Calculated properties

We ran DFT-HSE06 on Te-Ge-Se-Si glass (29 at.% Ge, 14.3 at.% Se and 9 at.% Si, balance Te) (remark: a learned potential made the glass) and found that its theoretical E<sub>gap</sub> (excl. tail states) is 1.471 eV. When As-Se glass (42 at.% Se, balance As) is calculated with DFT-HSE06 (remark: a learned potential made the glass), the theoretical E<sub>gap</sub> (excl. tail states) is 1.920 eV. We ran DFT-HSE06 on Te-Se-Si-Sb glass (23.2 at.% Se, 19 at.% Si and 6 at.% Sb, balance Te) (remark: a learned potential made the glass) and found that its theoretical E<sub>gap</sub> (excl. tail states) is 1.717 eV.